DFT results

[r2SCAN with HSE06 band edges] chalcopyrite ZnSiAs2 (I-42d), Al_{Si}, in the growth that favours it most: formation energy with the Fermi level at midgap = -0.24 eV
[r2SCAN+rVV10] monoclinic Br6 Pt1 Sr1 (C2/c): energy above the hull (EAH) = 0.0 meV per atom, atomisation energy per atom = 3.25 eV atom⁻¹, theoretical density = 5.40 g/cm³, heat of formation with spin-orbit effects included = -1.129 eV atom⁻¹